Hf2TiN (space group Immm); PBEsol + spin-orbit coupling; critical temperature Tc (Coulomb pseudopotential μ* = 0.10) 0.27 K; critical temperature Tc (Coulomb pseudopotential μ* = 0.16) 0.00 K
YPt2O6 (space group P-31m); DFT (r2SCAN); Pt spin moment magnitude (with SOC) 0.09 μB; net spin moment with SOC 0.54 μB per formula unit
ZrMn4As2 (space group P42/mnm); DFT (r2SCAN); maximum spin moment within an atomic sphere 3.04 μB; average spin splitting within 1 eV below the valence band maximum 0.078 eV; mean spin splitting ⟨ΔEs⟩ of the empty bands (lowest 1 eV) 0.075 eV; highest degree of spin polarisation of an electric current 6 %; E(best non-AM order) − E(best AM order) 43 meV per magnetic atom
amorphous Al₀.₄₂₈₆O₀.₄₂₈₆N₀.₁₄₂₉, vacancy on the O site, site-averaged; hybrid DFT (HSE06) (remark: this method missed its lab check in oxides; a learned potential made the glass); unrelaxed charge transition level from E_VBM, +1 → +2 in the +1 geometry 0.47 eV; Ec − E_vert(+1→+2) 4.10 eV; unrelaxed charge transition level from E_VBM, +1 → 0 in the +1 geometry 4.07 eV; Ec − E_vert(+1→0) 0.50 eV; unrelaxed charge transition level from E_VBM, 0 → +1 in the 0 geometry 0.74 eV; Ec − E_vert(0→+1) 3.83 eV
LaRhGe₂ (space group Cmcm), (001) face, thickness t = 8.7 Å; DFT (r2SCAN); density of states within about 0.2 eV of the Fermi energy 0.607 states/eV per atom
Ba3SSe2 (space group C2/c); DFT (PBEsol); volumetric mass density 4.905 g/cc; mean nearest-neighbour (NN) spacing 3.207 angstrom; unit cell dimension a 7.935 angstrom; b lattice parameter 13.74 angstrom; unit-cell parameter c 7.928 angstrom; lattice parameter β (conventional cell) 109.5 deg
CaLa₂Rh₄As₃ (space group P4̄m2); DFT (r2SCAN); nearest-neighbour Rh–As distance 2.40 angstrom; nearest-neighbour Ca–Rh distance 2.85 angstrom; nearest-neighbour La–Rh distance 3.11 angstrom
Nd3IrO7 (space group P21/c); DFT (r2SCAN); formation energy per atom -2.81 eV atom⁻¹
YHfZr2P4 (space group P2/m); DFT (r2SCAN); ⟨ε2^inter⟩ (800–2500 nm) 14
Zr₆MnRu₃Zn₂O₂ (space group R3̄m); DFT (r2SCAN); bulk modulus B0 169 GPa
CaLa₂HfAs₄ (space group P2/m); hybrid DFT (HSE06); calculated Eg 0.00 eV
YSc₂Se₄ (space group P2/m); DFT (r2SCAN); elastic stiffness constant C44 47.2 GPa; elastic stiffness constant C55 51.0 GPa; elastic stiffness constant C66 41.6 GPa; elastic stiffness constant C15 -20.7 GPa; elastic stiffness constant C25 14.1 GPa; elastic stiffness constant C35 -7.2 GPa
1T-ZrS₂, free holes; r2SCAN + spin-orbit coupling (remark: The undoped crystal's own electrons and holes change the coefficient by 10 μV/K or more up to 10¹⁸ per cm³ at 900 K, and the second set's often at heavier doping and lower temperature too. Those values hang on the gap, and on giving electrons and holes the same relaxation time. r2SCAN usually makes a gap too narrow. HSE06 gives these bands a gap of 1.66 eV); thermopower at 900 K for a doping level of 1e+18 cm⁻³ 609 μV K⁻¹; thermopower at 900 K for a doping level of 1e+19 cm⁻³ 499 μV K⁻¹; thermopower at 900 K for a doping level of 1e+20 cm⁻³ 303 μV K⁻¹; thermopower at 900 K for a doping level of 1e+21 cm⁻³ 134 μV K⁻¹
CsAuSe₄ (space group Cmcm); r2SCAN+rVV10; mean Cs Bader volume 38.5 Å³; mean Au Bader volume 26.8 Å³; mean Se Bader volume 31.7 Å³
BiNbO₄ (space group Pnna), (100) face, terminated by 2 O, with NbO₂ beneath; DFT (r2SCAN); surface energy 0.82 J/m2
Li2V2O3(PO4)2 (space group P21212); r2SCAN shifted to the HSE06 gap; static refractive index n(0) 1.87; electronic contribution to the dielectric constant 3.50; refractive index at a wavelength of 589 nm 1.95; birefringence in the long-wavelength limit 0.103; refractive-index anisotropy at 589 nm 0.161; Abbe coefficient 13
spinel ZnFe₂O₄, neutral vacancy on the O sublattice, μ_O at the O-rich limit; r2SCAN+U; ΔEf 4.38 eV
CaGa₂B₂O₇ (space group R32); DFT (r2SCAN); effective mass of electrons 0.56 m_e
SiP₂O₇ (space group P6₃/m), H interstitial; r2SCAN with HSE06 band edges; zero-phonon line energy E_ZPL for capture of a hole by the defect with charge -1 4.34 eV; relaxation energy for hole capture in charge state -1 2.74 eV; PL peak position for radiative hole capture by the -1 charge state 1.61 eV; PL FWHM (300 K, hole capture, initial charge -1) 1.03 eV
SrLa2SnO6 (space group R-3); DFT (r2SCAN); electron DOS mass mde 0.55 m_e; conduction band effective density of states Nc at 300 K 1e+19 per cm³; energy separation to the next conduction band 0.39 eV; hole mass 1.3 m_e; m*_DOS,h 2.9 m_e; valence band effective density of states Nv at 300 K 1.2e+20 per cm³
In4Al2PSb5 (space group P3m1), +1.5% biaxial strain in the (0001) plane; hybrid DFT (HSE06); strain energy Es 4.570 meV atom⁻¹; mean in-plane stress σ∥ (positive = tensile) 1.523 GPa
X2-Y₂SiO₅, free holes; HSE06 + spin-orbit coupling; thermopower at 300 K for a doping level of 1e+18 cm⁻³ 717 μV K⁻¹; thermopower at 300 K for a doping level of 1e+19 cm⁻³ 519 μV K⁻¹; thermopower at 300 K for a doping level of 1e+20 cm⁻³ 320 μV K⁻¹; thermopower at 300 K for a doping level of 1e+21 cm⁻³ 121 μV K⁻¹
alpha-PdBi2 (space group C2/m); DFT (PBEsol); volumetric mass density 11.70 g/cc; decomposition energy (negative if stable) 10 meV atom⁻¹; N(EF) 0.37 per eV per atom; vs experiment: density 11.5 g/cm³ (froodite, synthetic, measured)
AgPd (space group P4/mmm), 3 + 3 superlattice; HSE12s; density of states within about 0.4 eV of the Fermi energy 0.560 states/eV per atom
monoclinic MnSO₃·3H₂O; r2SCAN+U+rVV10 and HSE06; wavenumber of the highest-lying longitudinal polar phonon 3518 1/cm
La₂NiRh₂ (space group Cmce); DFT (r2SCAN); R(450 nm) 53 %; R(550 nm) 52 %; R(633 nm) 55 %; R(650 nm) 55 %
LaCuNb₂O₇Br (space group P4/mmm); DFT (r2SCAN); E_hull 37 meV atom⁻¹; atomisation energy per atom 6.13 eV atom⁻¹; volumetric mass density 5.43 g/cc
RuTi₃CN (space group Amm2); DFT (r2SCAN); density of states within about 0.2 eV of the Fermi energy 0.728 states/eV per atom
Mg₅LaY₂ (space group I4/mmm), neutral vacancy on the Y sublattice, supercell size: 40 atoms, reference: pure elements; DFT (r2SCAN); ΔEf 1.58 eV
Rb₈CmO₆ (space group P1̄); r2SCAN+rVV10; n(O 2p) per atom summed over filled states 5.2; oxygen 2p band centre (filled states only, valence band top at zero) -1.35 eV
CeCoAl4 (space group Cmcm); PET-OMat-S (machine-learned potential); lowest zone-centre optic mode frequency (negative when imaginary) 101.2 1/cm
ordered ZnGeAs₀.₅P₁.₅ (space group C2); r2SCAN + spin-orbit coupling; Seebeck coefficient S of the undoped material at 900 K -68 μV K⁻¹